Computed values

Task: estimate the HSE06 hybrid DFT result for a copper-for-germanium substitution in amorphous Ge33.33O66.67 (remark: this method failed its lab check; a learned potential made the glass).
Answer: site-to-site standard deviation of the ε(0/-1) transition level relative to the valence band maximum 0.35 eV, site-to-site standard deviation of the ε(-1/-2) transition level relative to the valence band maximum 0.72 eV and site-to-site standard deviation of the ε(0/-2) transition level relative to the valence band maximum 0.29 eV

Q: What does HSE06 hybrid DFT give for an As-on-In substitution in amorphous O-In-Ga-Zn (14.3 at.% In, 14.3 at.% Ga and 14.3 at.% Zn, balance O) (remark: this method failed its lab check; a learned potential made the glass)?
A: The site-to-site standard deviation of the ε(+1/0) transition level relative to the valence band maximum is 0.33 eV and the site-to-site standard deviation of the ε(+2/0) transition level relative to the valence band maximum is 0.36 eV.